Calculations on the (101) BaIr2B2 surface in I4/mmm (B termination above Ir) with r2SCAN yield a work function of 4.24 eV.
With r2SCAN+U, we obtain for olivine LiFePO4 (evaluated at temperature T = 300 K) a cubic anharmonicity of the forces at classical thermal amplitudes as a percentage of the harmonic term of 14 and a percentage contribution of tunneling to thermal conductivity of 15.
With r2SCAN, we obtain for Hf12In3Bi in P4/mmm a closest Hf–In contact distance of 3.10 Å, a nearest-neighbour spacing d(Hf–Hf) of 3.11 Å and a closest Hf–Bi contact distance of 3.12 Å.
With r2SCAN+rVV10 shifted to the HSE06 gap, we obtain for C12H10N2O7S2Zn2 in P-1 a refractive index extrapolated to infinite wavelength of 1.86, a clamped-ion dielectric permittivity ε(∞) of 3.45, a real part of the complex refractive index at 589 nm of 1.92, a birefringence Δn at long wavelengths of 0.439, an optical birefringence at 589 nm of 0.518 and an Abbe value of 17.
Calculations on the (110) YRu2RhB2 surface in Cmmm (B termination above RuRh and, on the other side, YRu termination above B) with r2SCAN yield an average surface energy of the two slab faces of 2.32 J/m2 and a directionally averaged mean tensile surface stress f of 0.3 N/m.
With PET-OMat-S+D3(BJ) (machine-learned potential), we obtain for alpha-Al4SiC4 (uniaxial ε_[1-100] = +3%, ε_⊥ = 0) a lowest Γ-point phonon frequency excluding acoustic modes (imaginary reported as negative) of 80.39 cm^-1.
With HSE06, we obtain for YTi2Ir2 in I4/mmm a DOS within ~0.2 eV of E_F of 0.789 states/eV per atom.
Calculations on a neutral Ge vacancy in ScGe in Cmcm (Ge-rich) with r2SCAN yield a formation energy without structural relaxation of 2.52 eV.
Calculations on Ag3Zn2In in Pmmn with r2SCAN yield an interband contribution to ε_2 at 0.5 eV of 85, an interband contribution to ε_2 at 0.75 eV of 39, an interband contribution to ε_2 at 1 eV of 24, an interband contribution to ε_2 at 1.25 eV of 18, an interband contribution to ε_2 at 1.5 eV of 19 and an interband contribution to ε_2 at 2 eV of 24.
With HSE06, we obtain for Ga4SnO8 in C2/m a maximum directional lattice thermal conductivity κ_lat at T = 300 K (BTE with HSE06 force constants) of 19.43 W/(m K) and a κ_L enhancement of the isotopically pure crystal over natural abundance at 300 K in HSE06 of 1.34 %.
Calculations on Sr2Zn2HgAl in P-6m2 with HSE06 yield a calculated energy gap of 0.00 eV.
Calculations on FeNi5Te6 in R-3 with r2SCAN (remark: doubtful) yield a formation enthalpy of -0.11 eV atom⁻¹.
Calculations on amorphous Si45H39C16 at 2.186 g/cm³ with r2SCAN+rVV10 (remark: a learned potential made the glass; the alloy has partly unmixed) yield a phonon heat capacity C_v(100 K) in the harmonic approximation of 0.334 kJ/(kg K), a phonon heat capacity C_v(150 K) in the harmonic approximation of 0.518 kJ/(kg K), a phonon heat capacity C_v(200 K) in the harmonic approximation of 0.668 kJ/(kg K), a phonon heat capacity C_v(250 K) in the harmonic approximation of 0.787 kJ/(kg K), a phonon heat capacity C_v(300 K) in the harmonic approximation of 0.884 kJ/(kg K) and a phonon heat capacity C_v(400 K) in the harmonic approximation of 1.03 kJ/(kg K).
Calculations on MnNiZnGa in F-43m with r2SCAN yield a formation enthalpy of -0.23 eV atom⁻¹.
Calculations on AgCuGa2O4 in P-6m2 with r2SCAN (remark: signs depend on the cell's orientation) yield an electrooptic constant r22 of -0.22 pm/V.
Calculations on Ca2RhAuN in P4/mmm with r2SCAN yield a visible light transmittance of a 10 nm film of 32 %, an energy width ΔE of the hyperbolic window of 0.39 eV and an average imaginary part of the interband relative permittivity (800–2500 nm) of 13.